First-principles data

MnP-type nickel germanide, -1% uniaxial strain along [001]
functional: hybrid DFT (HSE06)
near-Fermi-level density of states (DOS, window half-width ≈ 0.2 eV): 0.191 states/eV per atom
strain energy per atom: 0.509 meV/atom
uniaxial stress (tension positive): -1.226 GPa

N4 Ta1 Ti2 Zr1 (space group Pmm2, no. 25)
functional: DFT (LDA)
near-Fermi-level density of states (DOS, window half-width ≈ 0.2 eV): 0.442 states/eV per atom

ordered AlTe0.5S0.5 (space group R3m, no. 160), on the lattice of Ga2TeS
functional: DFT (LDA)
near-Fermi-level density of states (DOS, window half-width ≈ 0.2 eV): 0.267 states/eV per atom
mean magnitude of the group velocity on the Fermi surface: 6.515 10⁵ m/s

Cu3 Rh1 (space group Pmm2, no. 25)
functional: DFT (PBEsol)
near-Fermi-level density of states (DOS, window half-width ≈ 0.2 eV): 0.739 states/eV per atom
G_H: 52.78 GPa
VRH Young's modulus: 145.2 GPa
intraband plasma frequency ω_p (isotropic average): 5.550 eV
ρ × λ (directional average): 7.536 10⁻¹⁶ Ω m²
ν_VRH: 0.375

Hf5 Se3 Zr1 (space group R3, no. 146)
functional: DFT (LDA)
near-Fermi-level density of states (DOS, window half-width ≈ 0.2 eV): 0.320 states/eV per atom

Co2 Y1 Zr1 (space group P4/mmm, no. 123)
functional: DFT (PBEsol)
near-Fermi-level density of states (DOS, window half-width ≈ 0.2 eV): 0.779 states/eV per atom
mean magnitude of the group velocity on the Fermi surface: 3.192 10⁵ m/s
near-E_F spin polarization: -6.69 %
largest atomic spin magnetic moment: 0.610 μ_B

Br6 Fr2 W1 (space group Fm-3m, no. 225), (111) surface plane, 18.5 Å film
functional: BEEF-vdW
near-Fermi-level density of states (DOS, window half-width ≈ 0.2 eV): 1.638 states/eV per atom

Co3 Hf2 Ni4 (space group C2/m, no. 12)
functional: DFT (LDA)
near-Fermi-level density of states (DOS, window half-width ≈ 0.2 eV): 0.995 states/eV per atom
near-E_F spin polarization: -18.36 %
largest atomic spin magnetic moment: 0.713 μ_B